| crystal | space group | method | result |
|---|---|---|---|
| AuCu3-type ScIn$_{3}$ | - | r2SCAN | mean Bader charge (Sc) 1.37 e; mean Bader charge (In) -0.46 e |
| Mg$_{3}$Pt$_{12}$Ge | #123 | r2SCAN | mean Bader charge (Mg) 1.66 e; mean Bader charge (Pt) -0.48 e; mean Bader charge (Ge) 0.80 e |
| Na$_{2}$NiF$_{4}$ | #61 | r2SCAN+U | mean Bader charge (Na) 0.90 e; mean Bader charge (Ni) 1.47 e; mean Bader charge (F) -0.82 e |
| Fr$_{2}$GeS$_{3}$ | #12 | r2SCAN+rVV10 | mean Bader charge (Fr) 0.83 e; mean Bader charge (Ge) 1.41 e; mean Bader charge (S) -1.02 e |
| CsBaAsS$_{4}$ | #62 | r2SCAN+rVV10 | mean Bader charge (Cs) 0.83 e; mean Bader charge (Ba) 1.53 e; mean Bader charge (As) 1.19 e; mean Bader charge (S) -0.89 e |
| C$_{16}$H$_{14}$Ag$_{4}$I$_{5}$N | #7 | r2SCAN+rVV10 | mean Bader charge (Ag) 0.33 e; mean Bader charge (C) 0.05 e; mean Bader charge (N) -1.32 e; mean Bader charge (H) 0.09 e; mean Bader charge (I) -0.41 e |
| BaFe$_{2}$In$_{9}$ | #191 | r2SCAN | mean Bader charge (Ba) 1.27 e; mean Bader charge (Fe) -0.22 e; mean Bader charge (In) -0.09 e |
| KCoTiSe$_{3}$ | #11 | r2SCAN | mean Bader charge (K) 0.82 e; mean Bader charge (Co) 0.48 e; mean Bader charge (Ti) 1.69 e; mean Bader charge (Se) -1.00 e |
| La$_{2}$IrAu$_{3}$Ga$_{4}$ | #115 | r2SCAN | mean Bader charge (La) 1.66 e; mean Bader charge (Ir) -1.08 e; mean Bader charge (Au) -1.19 e; mean Bader charge (Ga) 0.34 e |
| Zr$_{2}$TiN | #71 | r2SCAN | mean Bader charge (Zr) 0.79 e; mean Bader charge (Ti) 0.52 e; mean Bader charge (N) -2.11 e |
| CdGeN$_{2}$ | #33 | r2SCAN | mean Bader charge (Cd) 1.06 e; mean Bader charge (Ge) 2.09 e; mean Bader charge (N) -1.58 e |
| HfZr$_{5}$N$_{4}$ | #12 | r2SCAN | mean Bader charge (Hf) 2.11 e; mean Bader charge (Zr) 1.17 e; mean Bader charge (N) -1.98 e |
| RaGeO$_{3}$ | #19 | r2SCAN | mean Bader charge (Ra) 1.69 e; mean Bader charge (Ge) 2.40 e; mean Bader charge (O) -1.36 e |
| Cs$_{3}$Ge$_{2}$Br$_{3}$Cl$_{4}$ | #44 | r2SCAN+rVV10 | mean Bader charge (Cs) 0.87 e; mean Bader charge (Ge) 1.08 e; mean Bader charge (Br) -0.64 e; mean Bader charge (Cl) -0.72 e |
| Ti$_{5}$CuBi$_{3}$ | #193 | r2SCAN | mean Bader charge (Ti) 1.05 e; mean Bader charge (Cu) -1.10 e; mean Bader charge (Bi) -1.39 e |
| CdVO$_{3}$Cl | #62 | r2SCAN | mean Bader charge (Cd) 1.36 e; mean Bader charge (V) 2.31 e; mean Bader charge (O) -1.02 e; mean Bader charge (Cl) -0.62 e |
| Mg$_{2}$TlIn | #166 | r2SCAN | mean Bader charge (Mg) 1.40 e; mean Bader charge (Tl) -1.38 e; mean Bader charge (In) -1.43 e |
| Fe$_{4}$Ni$_{5}$ | #139 | r2SCAN | mean Bader charge (Fe) 0.30 e; mean Bader charge (Ni) -0.24 e |
| Rb$_{4}$Pu$_{3}$SnTe$_{8}$ | #166 | r2SCAN+rVV10 | mean Bader charge (Rb) 0.78 e; mean Bader charge (Pu) 1.63 e; mean Bader charge (Sn) 0.77 e; mean Bader charge (Te) -1.10 e |
| Na6O(PO4)I | F-43m | r2SCAN | mean Bader charge (Na) 0.86 e; mean Bader charge (P) 3.84 e; mean Bader charge (O) -1.63 e; mean Bader charge (I) -0.86 e |
| Na6CeO5 | I4mm | r2SCAN | mean Bader charge (Na) 0.84 e; mean Bader charge (Ce) 2.22 e; mean Bader charge (O) -1.46 e |
| NiAu$_{3}$Zn$_{6}$ | #11 | r2SCAN | mean Bader charge (Ni) -0.18 e; mean Bader charge (Au) -0.72 e; mean Bader charge (Zn) 0.39 e |
| K4CeAc3S8 | R-3m | r2SCAN+rVV10 | mean Bader charge (K) 0.81 e; mean Bader charge (Ce) 1.90 e; mean Bader charge (Ac) 2.06 e; mean Bader charge (S) -1.41 e |
| Ba$_{8}$P$_{4}$OF$_{2}$ | #139 | r2SCAN+rVV10 | mean Bader charge (Ba) 1.38 e; mean Bader charge (P) -1.95 e; mean Bader charge (O) -1.47 e; mean Bader charge (F) -0.88 e |
| Ta$_{3}$Rh$_{2}$Ir | #123 | r2SCAN | mean Bader charge (Ta) 1.15 e; mean Bader charge (Rh) -1.08 e; mean Bader charge (Ir) -1.30 e |
| Rb3MgGe2Br9 | P-3m1 | r2SCAN+rVV10 | mean Bader charge (Rb) 0.88 e; mean Bader charge (Mg) 1.71 e; mean Bader charge (Ge) 1.03 e; mean Bader charge (Br) -0.71 e |
| β-Ti$_{6}$Sn$_{5}$ | - | r2SCAN | mean Bader charge (Ti) 0.96 e; mean Bader charge (Sn) -1.15 e |
| Sn$_{3}$As$_{4}$ | #215 | r2SCAN+rVV10 | mean Bader charge (Sn) 0.71 e; mean Bader charge (As) -0.53 e |
| EuGe$_{3}$ | #194 | r2SCAN | mean Bader charge (Eu) 1.33 e; mean Bader charge (Ge) -0.44 e |
| C$_{14}$H$_{10}$N$_{2}$ | #14 | r2SCAN+rVV10 | mean Bader charge (C) 0.09 e; mean Bader charge (H) 0.14 e; mean Bader charge (N) -1.33 e |
| K3CrNp3S8 | R-3m | r2SCAN+rVV10 | mean Bader charge (K) 0.81 e; mean Bader charge (Cr) 1.41 e; mean Bader charge (Np) 1.94 e; mean Bader charge (S) -1.21 e |
| MgZnSi | F-43m | r2SCAN | mean Bader charge (Mg) 1.60 e; mean Bader charge (Zn) 0.09 e; mean Bader charge (Si) -1.69 e |